Computed values

vdW-DF-cx run on ordered InTe0.5S0.5 in P3m1, no. 156 finished: volumetric mass density = 4.44 g cm⁻³, E_compound − E_competing phases = 168 meV/atom
r²SCAN run on Cs2I3O8(IO3) in P63 finished: volumetric mass density = 4.91 g cm⁻³